Calculated properties

Within DFT (r2SCAN), scheelite-type lithium scandium tetrafluoride is found to have a volume of the unit cell (Z = 4) of 248.2 Å³.
Within PBE+D3(BJ), HfTe2 (P-3m1) is found to have a volume of the unit cell (3 atoms) of 85.62 Å³.
Au₂PdZn (P4/mmm, tetragonal) was studied in hybrid DFT (HSE06), where its volume of the unit cell equals 63.80 Å³ and its number of formula units Z equals 1.
Within MACE-MPA-0 (machine-learned potential), Cu₂CdSiSe₄ (I4̄, tetragonal) is found to have a volume of the unit cell (Z = 2) of 373.9 Å³ and a volume per atom of 23.37 Å³.
ScS₄ (P4/mcc, tetragonal) was studied in DFT (PBEsol), where its volume of the unit cell equals 192.2 Å³ and its number of formula units Z equals 2.
ordered In₀.₅Al₀.₅Sb (Ima2, orthorhombic) was studied in DFT (PBE), where its volume of the unit cell (32 atoms) equals 1068 Å³.
Within vdW-DF3-opt1, scheelite-type calcium molybdate (I4₁/a, tetragonal) is found to have a volume of the unit cell (24 atoms) of 305.7 Å³.
Within PET-OMAD-S (machine-learned potential), Sr2Ir (Fm-3m) is found to have a volume of the unit cell (12 atoms) of 361.4 Å³ and a volume per atom of 30.12 Å³.
YSc₂B₂N₅ (Immm, orthorhombic) was studied in SevenNet-0 (machine-learned potential), where its volume of the unit cell (Z = 2) equals 214.1 Å³ and its volume per atom equals 10.71 Å³.
C₉H₇P₃ (P1̄, triclinic) was studied in rVV10, where its volume of the unit cell equals 493.0 Å³, its number of formula units Z equals 2 and its volume per atom equals 12.97 Å³.
nickel digermanide (C2/m, monoclinic) was studied in SG4, where its volume of the unit cell equals 176.5 Å³ and its number of atoms in the cell equals 12.
Mg₅Zn (Pmma, orthorhombic) was studied in DFT (r2SCAN), where its volume of the unit cell equals 252.4 Å³, its number of formula units Z equals 2 and its volume per atom equals 21.03 Å³.
TiRhCoGa (F4̄3m, cubic) was studied in hybrid DFT (HSE06) (remark: not the ground state), where its volume of the unit cell (16 atoms) equals 216.1 Å³.
Within DFT (r2SCAN), Na6H5Cl (C2/m) is found to have a volume of the unit cell (24 atoms) of 374.2 Å³ and a volume per atom of 15.59 Å³.
Mg6Te5Se (C2/m) was studied in hybrid DFT (HSE06), where its volume of the unit cell equals 600.8 Å³, its number of atoms in the cell equals 24 and its volume per atom equals 25.03 Å³.
Ca₆Rh (P3̄1m, trigonal) was studied in r2SCAN+rVV10, where its volume of the unit cell (7 atoms) equals 260.8 Å³.